First-principles data

1. h-BN (P63/mmc), +2.4% biaxial strain in the (0001) plane, other dimensions held: HSE06+BSE binding energy of the lowest direct exciton 0.782 eV, energy of the lowest bright exciton 5.045 eV, refractive index at 589 nm with excitons 2.200 [experiment: unstrained BN (3-coordinated, P63/mmc): refractive index = 1.952 (at 589 nm, mean over crystal directions); unstrained BN (hexagonal, P63/mmc): exciton binding energy = 130 meV]
2. Cd3ZnO8 (R-3): HSE06+BSE binding energy of the lowest direct exciton 0.795 eV, energy of the lowest bright exciton 2.886 eV, refractive index at 589 nm with excitons 2.027
3. BaCsCO3F (P-6m2): HSE06+BSE binding energy of the lowest direct exciton 1.925 eV, refractive index at 589 nm with excitons 1.685
4. Zr2CaSrO6 (P4/mmm): G0W0+BSE binding energy of the lowest direct exciton 0.621 eV, reflectance at 589 nm 12.32 %, refractive index at 589 nm 2.082